With DFT-LDA, we obtain for a sheet of CoPtSe4 (P2/m) (3 layers) a cleavage energy Ecl of 0.74 J m⁻².
Calculations on Rh₃Ca₄H₁₂ (Im3̄m) with r2SCAN meta-GGA yield a nearest-neighbour Rh–H distance of 1.69 Å and a nearest-neighbour Ca–H distance of 2.57 Å.
With r2SCANh, we obtain for Mo₃ZnSe₄ (P1) an electronic dielectric constant of 12.34, a lowest zone-center optical phonon frequency of 61 cm^-1 and a max. Gamma-point phonon frequency (incl. LO/TO splitting) of 324 cm^-1.
With r2SCAN with HSE06 band edges, we obtain for a vacancy on the fluorine sublattice in LuSeO₃F (P2₁/m) (remark: further charges may be stable) a no-phonon line energy for hole trapping by the defect in charge state 0 of 3.99 eV, a mean phonon energy of the q → q + 1 hole-capture transition with q = 0 of 37 meV and a peak photon energy emitted if hole capture by the 0 charge state is radiative of 2.71 eV.